Calculated properties

Formula	Space group	Theory	Result
tetragonal CsKLi₂Se₂	P4mm, No. 99	r2SCAN	unit cell volume (6 atoms) 165.2 Å³
monoclinic BiO₅Ta	C2/c, No. 15	r2SCAN+D3(BJ)	unit cell volume 466.9 Å³; number of formula units Z 4
trigonal Cu₂Pd₇	P3̄1m, No. 162	r2SCAN	unit cell volume (Z = 1) 128.2 Å³
MgLaYAl	F-43m	HSE06	unit cell volume 431.6 Å³; number of formula units Z 4
orthorhombic Ir₂Mo₆N₃Os₇	Pmm2, No. 25	r2SCAN	unit cell volume (Z = 2) 466.2 Å³
TiCuAl4	I4/mmm	r2SCAN	unit cell volume 221.6 Å³; number of formula units Z 2
K4Ag2SbBi	Amm2	PET-MAD-S 1.6 (machine-learned potential)	unit cell volume 559.0 Å³; number of atoms in the cell 16; volume per atom 34.94 Å³
tetragonal Al₂CoCuRu	P4mm, No. 99	r2SCAN	unit cell volume (Z = 2) 122.8 Å³; volume per atom 12.28 Å³
CeRhP	I41md	r2SCAN	unit cell volume (12 atoms) 229.9 Å³
Ge2O3H2	R-3	r2SCAN+D3(BJ)	unit cell volume (hexagonal axes, 84 atoms) 1088 Å³; volume per atom 12.95 Å³
orthorhombic BNTi₂	Cmcm, No. 63	r2SCAN	unit cell volume 161.5 Å³; number of formula units Z 4
orthorhombic CsI₂Li	Immm, No. 71	vdW-DF	unit cell volume 699.6 Å³; number of formula units Z 4
keutschite (AgAsCu₂S₄)	-	HSE06	unit cell volume 316.5 Å³; number of formula units Z 2
tetragonal BiNaO₆Sn₂	P4mm, No. 99	PBE	unit cell volume 149.1 Å³; number of formula units Z 1
tetragonal BO₄Re	I4₁/amd, No. 141	r2SCAN	unit cell volume (Z = 4) 211.2 Å³; volume per atom 8.800 Å³
tetragonal Bi₂CuLa	P4/nmm, No. 129	r2SCAN	unit cell volume (8 atoms) 215.0 Å³
tetragonal NiSbSn₂	I4̄2d, No. 122	r2SCAN+rVV10	unit cell volume (16 atoms) 379.7 Å³; volume per atom 23.73 Å³
B4Al2N3P3	C222	PBEsol	unit cell volume 249.6 Å³; number of atoms in the cell 24; volume per atom 10.40 Å³
monoclinic N₅PuTh₂	C2/c, No. 15	r2SCAN	unit cell volume 490.2 Å³; number of atoms in the cell 32
monoclinic Br₅KPbSn	C2/c, No. 15	r2SCAN+rVV10	unit cell volume 1179 Å³; number of formula units Z 4
monoclinic H₄SSe₃Sr₂	Cm, No. 8	PET-MAD-S 1.6+D3(BJ) (machine-learned potential)	unit cell volume 472.0 Å³; number of formula units Z 2
Sr2TlIO6	R3	r2SCAN	unit cell volume (hexagonal axes, 30 atoms) 513.4 Å³
BaOs2B2	I4/mmm	PBEsol	unit cell volume 179.4 Å³; number of formula units Z 2
hexagonal antiperovskite Ba₃BiN	-	r2SCAN+rVV10	unit cell volume (10 atoms) 335.0 Å³